Calculated properties

Task: estimate the r2SCAN+U+rVV10 result for RbLiFe2Cl6 in P1.
Answer: effective density of valence states at 300 K 5.4e+20 per cm³, distance to the next valence band of its spin 0.73 eV and distance to the valence top of the other spin 0.03 eV

Q: What does r2SCAN+U give for double perovskite ReCoBa$_2$O$_6$?
A: The effective density of valence states at 300 K is 5.1e+20 per cm³, the distance to the next valence band of its spin is 1.77 eV and the distance to the valence top of the other spin is 2.01 eV.